Simulation summary

| Crystal | Space group | Functional | Remark | Result |
|---|---|---|---|---|
| MoZn7 | Fm-3m | r²SCAN+SOC | The undoped crystal's own electrons and holes change the coefficient by 10 μV/K or more up to 10²¹ per cm³ at 300 K, up to 10²¹ at 600 K and up to 10²¹ at 900 K, and the second set's often at heavier doping and lower temperature too. Those values hang on the overlap, and on giving electrons and holes the same relaxation time. HSE06 gives these bands no gap | intrinsic thermopower at room temperature 2 μV K⁻¹; intrinsic thermopower at 600 K 4 μV K⁻¹; intrinsic thermopower at 900 K 4 μV K⁻¹ |
| BaPtGe | P213, No. 198 | HSE06+SOC | - | intrinsic thermopower at room temperature 6 μV K⁻¹; intrinsic thermopower at 600 K 12 μV K⁻¹; intrinsic thermopower at 900 K 17 μV K⁻¹ |
| Cu2HgSnSe3S | Cm, No. 8 | r²SCAN+SOC | The undoped crystal's own electrons and holes change the coefficient by 10 μV/K or more up to 10¹⁹ per cm³ at 300 K, up to 10²⁰ at 600 K and up to 10²⁰ at 900 K, and the second set's often at heavier doping and lower temperature too. Those values, of which some even have their sign reversed, hang on the gap, and on giving electrons and holes the same relaxation time. r2SCAN can close a real gap. HSE06 gives these bands a gap of 0.40 eV | intrinsic thermopower at room temperature -57 μV K⁻¹; intrinsic thermopower at 600 K -53 μV K⁻¹; intrinsic thermopower at 900 K -64 μV K⁻¹ |
| HgCd2Te3 | Cmc21, No. 36 | r²SCAN+SOC | The undoped crystal's own electrons and holes change the coefficient by 10 μV/K or more up to 10¹⁸ per cm³ at 600 K and up to 10¹⁹ at 900 K, and the second set's often at heavier doping and lower temperature too. Those values, of which some even have their sign reversed, hang on the gap, and on giving electrons and holes the same relaxation time. r2SCAN usually makes a gap too narrow. HSE06 gives these bands a gap of 0.76 eV | Sa (undoped, 300 K) -573 μV K⁻¹; Sa (undoped, 600 K) -299 μV K⁻¹; Sa (undoped, 900 K) -201 μV K⁻¹; Seebeck coefficient along b at zero doping and T = 300 K -576 μV K⁻¹; Seebeck coefficient along b at zero doping and T = 600 K -300 μV K⁻¹; Seebeck coefficient along b at zero doping and T = 900 K -202 μV K⁻¹ |
| SiAsS | P-1, No. 2 | r²SCAN+SOC | - | intrinsic Seebeck coefficient along the direction of highest electrical conductivity at 900 K -359 μV K⁻¹; undoped Seebeck coefficient along the second-best conducting direction at 900 K -6 μV K⁻¹; zero-doping Seebeck coefficient at 900 K in the third most conductive principal direction -159 μV K⁻¹ |
| ordered Mg0.5Hg0.5Se | R3m, No. 160 | r²SCAN+SOC | The undoped crystal's own electrons and holes change the coefficient by 10 μV/K or more up to 10¹⁸ per cm³ at 600 K and up to 10¹⁹ at 900 K, and the second set's often at heavier doping and lower temperature too. Those values, of which some even have their sign reversed, hang on the gap, and on giving electrons and holes the same relaxation time. r2SCAN usually makes a gap too narrow. HSE06 gives these bands a gap of 1.00 eV | Sa (undoped, 300 K) -681 μV K⁻¹; Sa (undoped, 600 K) -358 μV K⁻¹; Sa (undoped, 900 K) -238 μV K⁻¹; thermoelectric power of the undoped crystal parallel to the c axis at room temperature -970 μV K⁻¹; thermoelectric power of the undoped crystal parallel to the c axis at 600 K -501 μV K⁻¹; thermoelectric power of the undoped crystal parallel to the c axis at 900 K -346 μV K⁻¹ |
| antiperovskite Sc3InC | - | r²SCAN+SOC | The undoped crystal's own electrons and holes change the coefficient by 10 μV/K or more up to 10²⁰ per cm³ at 300 K, up to 10²⁰ at 600 K and up to 10²¹ at 900 K, and the second set's often at heavier doping and lower temperature too. Those values, of which some even have their sign reversed, hang on the overlap, and on giving electrons and holes the same relaxation time. r2SCAN can close a real gap. HSE06 gives these bands no gap | intrinsic thermopower at room temperature -38 μV K⁻¹; intrinsic thermopower at 600 K -25 μV K⁻¹; intrinsic thermopower at 900 K -11 μV K⁻¹ |
| Ag4Hg3Sn2Se9 | P1, No. 1 | r²SCAN+SOC | The undoped crystal's own electrons and holes change the coefficient by 10 μV/K or more up to 10¹⁸ per cm³ at 600 K and up to 10¹⁹ at 900 K, and the second set's often at heavier doping and lower temperature too. Those values, of which some even have their sign reversed, hang on the gap, and on giving electrons and holes the same relaxation time. r2SCAN usually makes a gap too narrow. HSE06 gives these bands a gap of 0.95 eV | zero-doping Seebeck coefficient at room temperature in the third most conductive principal direction -736 μV K⁻¹; zero-doping Seebeck coefficient at 600 K in the third most conductive principal direction -412 μV K⁻¹; zero-doping Seebeck coefficient at 900 K in the third most conductive principal direction -298 μV K⁻¹ |
| Sm4O4Se3 | Amm2, No. 38 | r²SCAN+SOC | - | Sa (undoped, 900 K) -457 μV K⁻¹; Seebeck coefficient along b at zero doping and T = 900 K 686 μV K⁻¹; thermoelectric power of the undoped crystal parallel to the c axis at 900 K 422 μV K⁻¹ |
| Ru2TiSi | Fm-3m | HSE06+SOC | - | intrinsic thermopower at 600 K 152 μV K⁻¹; intrinsic thermopower at 900 K 128 μV K⁻¹ |
| half-Heusler TbNiSb | - | HSE06 hybrid DFT | - | intrinsic thermopower at room temperature 237 μV K⁻¹; intrinsic thermopower at 600 K 100 μV K⁻¹; intrinsic thermopower at 900 K 53 μV K⁻¹ |
| YVO2(SeO3)2 | Aem2 | r²SCAN+SOC | - | intrinsic thermopower at 900 K 134 μV K⁻¹ |